{"formula": "monoclinic NaBi5Ta4O18", "sg": "Cm, no. 8", "xc": "r²SCAN", "V/N [Å³ per atom]": 13.5}
{"formula": "monoclinic Zr2IrZn", "sg": "P21/m, no. 11", "xc": "r²SCAN", "bulk modulus B [GPa]": 136}
{"formula": "tetragonal ordered Mg0.4Cd0.2Zn0.4S", "sg": "I-4m2, no. 119", "case": "(1 0 0) face, d_slab = 3.9 Å", "xc": "N12", "remark": "doubtful: it includes the strain energy of another functional's geometry", "surface formation energy [J m⁻²]": 0.35}
{"formula": "La2Pt3Al4Ge", "sg": "P-4m2", "xc": "r²SCAN", "lanthanum 5d density of states at the Fermi energy per eV per lanthanum atom": 0.84, "lanthanum 4f density of states at the Fermi energy per eV per lanthanum atom": 0.079, "platinum 5d density of states at the Fermi energy per eV per platinum atom": 0.21, "aluminum 3p density of states at the Fermi energy per eV per aluminum atom": 0.46, "germanium 4s density of states at the Fermi energy per eV per germanium atom": 0.044, "germanium 4p density of states at the Fermi energy per eV per germanium atom": 0.21}
{"formula": "orthorhombic MgIrO4", "sg": "Pnc2, no. 30", "xc": "r²SCAN", "mean Mg Bader volume [Å3]": 4.6, "mean Ir Bader volume [Å3]": 10.6, "mean O Bader volume [Å3]": 12.2}
{"formula": "monoclinic MoS2Br12", "sg": "C2/m, no. 12", "xc": "r²SCAN+U+rVV10", "V/N [Å³ per atom]": 36.0}
{"formula": "tetragonal AgAlSiTe4", "sg": "I-4, no. 82", "xc": "GGA-PBEsol", "m_h* (harmonic average over directions) [m₀]": 0.251, "G_VRH [GPa]": 19.28, "Young's modulus (Voigt–Reuss–Hill average) [GPa]": 48.61, "elastic stiffness constant C11 [GPa]": 49.41, "elastic stiffness constant C12 [GPa]": 23.28}
{"formula": "Hf3Cu4", "sg": "I4/mmm", "xc": "r²SCAN", "imaginary dielectric function ε_2 (interband only) at 3 eV": 18, "imaginary dielectric function ε_2 (interband only) at 5 eV": 9.8}
{"formula": "monoclinic CaAl2SiO6", "sg": "Cc, no. 9", "case": "conduction electrons", "xc": "HSE06 + spin-orbit coupling", "Seebeck coefficient α for a doping density of 1e+18/cm³ at 600 K [μV/K]": -476, "Seebeck coefficient α for a doping density of 1e+19/cm³ at 600 K [μV/K]": -281, "Seebeck coefficient α for a doping density of 1e+20/cm³ at 600 K [μV/K]": -112}
{"formula": "Cd3(AsO4)2", "sg": "P21/c", "experiment": "Cd3(AsO4)2 (phase not stated): formation enthalpy = -1934.3 kJ/mol, or -1.5421 eV/atom (298.15 K)", "xc": "r²SCAN", "ΔH_f [eV per atom]": -1.43}
{"formula": "orthorhombic Y3Ir3Si2", "sg": "Pnma, no. 62", "xc": "r²SCAN", "yttrium 4d density of states at the Fermi energy per eV per yttrium atom": 0.55, "iridium 5d density of states at the Fermi energy per eV per iridium atom": 0.28, "silicon 3p density of states at the Fermi energy per eV per silicon atom": 0.27}
{"formula": "tetragonal Ca2Sc2Si2O", "sg": "I4/mmm, no. 139", "xc": "r²SCAN", "Ca-projected mean phonon frequency [cm-1]": 163, "Sc-projected mean phonon frequency [cm-1]": 223, "Si-projected mean phonon frequency [cm-1]": 239, "O-projected mean phonon frequency [cm-1]": 381}
{"formula": "monoclinic CaAgSbTe3", "sg": "P21/m, no. 11", "case": "Co-for-Sb substitution (Co_Sb)", "xc": "r²SCAN+rVV10 with HSE06 band edges", "remark": "further charges may be stable", "emission FWHM at 300 K for hole capture in charge state -2 [eV]": 0.27}
{"formula": "orthorhombic ZrCuSi", "sg": "Pnma, no. 62", "xc": "r²SCAN", "zirconium 4d density of states at the Fermi energy per eV per zirconium atom": 0.83, "copper 3d density of states at the Fermi energy per eV per copper atom": 0.10, "silicon 3p density of states at the Fermi energy per eV per silicon atom": 0.11}
{"formula": "triclinic C22H24N2O6", "sg": "P-1, no. 2", "xc": "r²SCAN+rVV10", "number of electrons in occupied 2p states per C atom": 2.7, "DOS-weighted average of E − E_VBM over occupied C 2p states [eV]": -5.24, "number of electrons in occupied 1s states per H atom": 0.7, "DOS-weighted average of E − E_VBM over occupied H 1s states [eV]": -5.22, "number of electrons in occupied 2p states per O atom": 4.6, "DOS-weighted average of E − E_VBM over occupied O 2p states [eV]": -4.35}
{"formula": "cubic ZnTe2", "sg": "Pa-3, no. 205", "case": "temperature: 600, bands: hse06, carriers: electrons, doping: 19", "xc": "r²SCAN's bands fitted to HSE06's (with spin-orbit coupling)", "SOC-included HSE06 gap of the input bands [eV]": 0.83}